Within Boltzmann equation in PET-MAD, on a structure that the potential relaxed and DFT didn't, TlAu3S2 in Ima2 (temperature: 300) is found to have a mean lattice thermal conductivity at 300 K by the Boltzmann equation in a learned potential of 0.45 W/(m K), a lattice thermal conductivity in its best direction at 300 K by the Boltzmann equation in a learned potential of 0.63 W/(m K), a lattice thermal conductivity in its worst direction at 300 K by the Boltzmann equation in a learned potential of 0.32 W/(m K), a ratio of the best direction's lattice thermal conductivity to the worst's at 300 K by the Boltzmann equation in a learned potential of 1.96, a mean lattice thermal conductivity with one isotope of each element at 300 K by the Boltzmann equation in a learned potential of 0.45 W/(m K) and a mean width of the phonons, as a share of their frequency, at 300 K by the Boltzmann equation in a learned potential of 5.90 %.
Within r2SCAN, a (0001) slab of V₂TiC₂ in R3̄m is found to have a surface energy of 2.70 J/m2.
Within r2SCAN, Co7Ir in Fm-3m is found to have a density of 10.91 g/cm³, a cohesive energy of 5.01 eV/atom and a states at Fermi level of 0.68 per eV per atom.
A film, in (101) orientation, of RhFeTa₄ (around 8 angstroms thick, outermost iron swapped out for manganese) was studied in LDA, where its work function equals 4.13 eV.
Within r2SCAN, the (110) surface of GaAlBi2 in I-42d (4.5 Å film) is found to have a surface energy of 0.37 J/m2.
A Hg vacancy defect in HgAg₂GeS₄ in I4̄2m was studied in r²SCAN with HSE06 band edges (remark: further charges may be stable), where its transition level above valence band (+2/0) equals 0.17 eV, its transition level below conduction band (+2/0) equals 1.06 eV, its transition level above valence band (0/-2) equals 0.46 eV and its transition level below conduction band (0/-2) equals 0.77 eV.
Within r²SCAN+rVV10, PuLaBr₅ in P2₁/m is found to have an electrons per atom (filled shells, La 5d) of 1.7, an electrons per atom (filled shells, La 4f) of 0.2, a band centre from the valence band top (filled shells, La 4f) of -3.52 eV, an electrons per atom (filled shells, Pu 6d) of 1.6, an electrons per atom (filled shells, Pu 5f) of 5.6 and a band centre from the valence band top (filled shells, Pu 5f) of -0.66 eV.
Within r2SCAN, GaZn₂Ag₂Mg₄ in P1̄ is found to have a nearest neighbours (Zn–Zn) of 2.50 Å, a nearest neighbours (Zn–Ga) of 2.72 Å, a nearest neighbours (Mg–Ga) of 2.75 Å and a nearest neighbours (Mg–Ag) of 2.81 Å.
ScRa₂O₃F in I4mm was studied in r2SCAN, where its mean electron effective mass equals 0.49 m_e.
BaTa₂O₁₁As₂ in R3̄m was studied in r2SCAN (remark: has imaginary modes), where its most imaginary phonon frequency equals -81 cm-1, its highest phonon frequency equals 1077 cm-1 and its highest longitudinal phonon frequency at gamma equals 1076 cm-1.
Cs₃GeS₃ in C2/m was studied in r²SCAN+rVV10, where its volume equals 34.5 Å³/atom.
InAsS in P2₁/m (+2.4% strain along [100], no Poisson relaxation) was studied in PBEsol (remark: doubtful: differences from other cells or methods may come from unequal k-meshes, smearings or other settings; without LO-TO splitting), where its highest zone-center phonon frequency equals 283 cm-1.
Within r2SCAN, Na3AlP2 in Ibam is found to have an energy above hull of 0.0 meV/atom, a cohesive energy of 2.92 eV/atom and a density of 1.96 g/cm³. Experimentally, Na3AlP2 (Ibam) has a density of 1.94 g/cm³ (orthorhombic, calculated from X-ray cell).
Sc3Ni2Ag3 in P-62m was studied in r2SCAN, where its electrons per atom (filled shells, Sc 3d) equals 1.9, its band centre from the Fermi level (filled shells, Sc 3d) equals -2.03 eV, its electrons per atom (filled shells, Ni 3d) equals 8.9, its band centre from the Fermi level (filled shells, Ni 3d) equals -1.96 eV, its electrons per atom (filled shells, Ag 4d) equals 9.8 and its band centre from the Fermi level (filled shells, Ag 4d) equals -5.20 eV.
Within r2SCAN, Sn₂Pt₂BaLi in P3̄m1 is found to have a quadrupole coupling size (Ba) of 52.0 MHz, a highest NQR line (Ba) of 26.0 MHz, a field gradient Vzz (Sn) of 9.53 ×10²¹ V/m² and a field gradient's asymmetry (Sn) of 0.00.
MgNaP in P6̄m2 was studied in r2SCAN, where its density equals 1.819 g/cm³, its mean distance to the nearest neighbour equals 2.754 Å, its lattice constant a equals 4.255 Å, its lattice constant c equals 4.557 Å and its mean distance from the Mg site to its 3 nearest neighbours equals 2.456 Å.